Calculated properties

RbAc(SO4)2 (P-1, no. 2) was studied in DFT-r2SCAN, where its mean electron effective mass equals 0.51 electron masses.

Within MS0, In3Al3P4As2 (P3m1, no. 156) (+3% (0001) biaxial strain) is found to have a mean electron effective mass of 0.11 electron masses.

Within r2SCAN+rVV10, Cs2Tm2HfS6 (C2/m, no. 12) is found to have a mean electron effective mass of 0.63 electron masses.

Within r2SCAN+rVV10, C9H10NO9Tb (P-1) is found to have a mean electron effective mass of 21.00 electron masses.

Within DFT-r2SCAN, Ba2PbAmO6 (P-1) is found to have a mean electron effective mass of 0.65 electron masses.

Na4CuPt3O8 (C2/m, no. 12) was studied in DFT-r2SCAN, where its mean electron effective mass equals 39.00 electron masses.

Within rSCAN, wurtzite aluminum arsenide (uniaxial [0001] strain of +1%) is found to have a mean electron effective mass of 0.30 electron masses. Experimentally, unstrained AlAs (F-43m) has an electron mass of 0.34 m_e (300 K, density-of-states, per valley).

CsLiPb2Cl6 (P1, no. 1) was studied in r2SCAN+rVV10, where its mean electron effective mass equals 0.99 electron masses.